Computed values

Formula, Space group, Theory, Remark, Result
V₆CN₂, "P3̄1m, trigonal", r2SCAN meta-GGA, -, net magnetic moment 0.00 μB per formula unit
GeBO₃, "C2, monoclinic", r2SCAN meta-GGA, -, net moment 0.00 μB/formula unit
B2 NiMn, "Pm3̄m, cubic", LDA (VWN), -, total spin moment 4.32 μB/formula unit
NaCu₁₁(PO₄)₄, "Cm, monoclinic", r2SCANh, -, total spin moment 0.00 μB/formula unit
K₇LaRhTa₇O₂₄, "R3m, rhombohedral", r2SCAN meta-GGA, -, magnetic moment 0.00 μB/formula unit
LaMn₇O₁₂, "C2/m, monoclinic", r2SCAN+U, -, total magnetic moment 28.0 μB/formula unit
NaCa₂Y₂AsS₄, "C2/m, monoclinic", r2SCAN+rVV10, -, total magnetization per formula unit 0.00 μB
CsUTaO₆, "Imma, orthorhombic", r2SCAN meta-GGA, -, total magnetization per formula unit 0.00 μB
Li₃SbSe₃, "Pna2₁, orthorhombic", r2SCAN+rVV10, -, net moment 0.00 μB/formula unit
Ni₃SiH, "P4/mbm, tetragonal", r2SCAN meta-GGA, -, net moment per formula unit 0.00 μB
K2WReO6, Fm-3m, r2SCAN+U, -, net magnetic moment 0.00 μB per formula unit
CsMnSb, "P4/nmm, tetragonal", TASK, -, total moment μ_tot 0.00 μB per formula unit
Sr₅NiCr₄O₁₄, "C2/m, monoclinic", PBE+U, another spin order may be lower, total spin moment per formula unit 10.01 μB
Pb₂HfTiO₆, "I4mm, tetragonal", r2SCAN+U, -, magnetic moment per formula unit 0.00 μB
Ti₃Mn₂Si₃, "Cmcm, orthorhombic", r2SCAN meta-GGA, -, total magnetic moment 0.00 μB/formula unit
Li₃Ni₂Ga₃, "I4̄2d, tetragonal", DFT (PBE), -, total magnetization per formula unit 0.00 μB
NbCoMo₄, "Cmmm, orthorhombic", DFT (PBEsol), another spin order may be lower, total magnetization per formula unit 1.74 μB
CoNiPBr, "P3m1, trigonal", DFT (PBE), another spin order may be lower, total moment μ_tot 1.95 μB per formula unit
Sc3NbAs4, P63/mmc, DFT (PBEsol), -, magnetic moment 0.00 μB per formula unit
YGG (Y₃Ga₅O₁₂), -, r2SCAN meta-GGA, -, total magnetic moment 0.00 μB per formula unit
B2 ZrIr, -, r2SCANh, -, total magnetic moment per formula unit 0.4 μB
WMoSi₄, "Cccm, orthorhombic", r2SCAN meta-GGA, -, magnetic moment per formula unit 0.00 μB
TlSbTe2, C2/c, r2SCAN+rVV10, -, magnetic moment 0.00 μB/formula unit
SrHfV₂O₈, "P2₁/c, monoclinic", r2SCAN+U, -, magnetic moment 0.00 μB per formula unit
MnCo₃, "P6₃/mmc, hexagonal", DFT (PBEsol), -, magnetic moment 1.96 μB per formula unit
MnFe₂Ti₃(PO₄)₆, "P1, triclinic", r2SCAN+U, -, net magnetic moment 0.00 μB per formula unit
Co₃NiSiGe, "Pm, monoclinic", r2SCAN meta-GGA, another spin order may be lower, total spin moment 2.49 μB/formula unit
CaPtH6, F-43m, r2SCAN+rVV10, -, net magnetic moment 0.00 μB/formula unit
Mn2FeAs2, Ibam, r2SCAN meta-GGA, -, total magnetization per formula unit 6.0 μB
LiLa₂TaO₆, "P2₁/c, monoclinic", r2SCAN meta-GGA, -, magnetic moment 0.00 μB/formula unit
La₃Fe, "Cmcm, orthorhombic", r2SCAN meta-GGA, -, net moment per formula unit 0.00 μB
RhSe₃, "C2/m, monoclinic", r2SCAN+D4, -, magnetic moment per formula unit 0.00 μB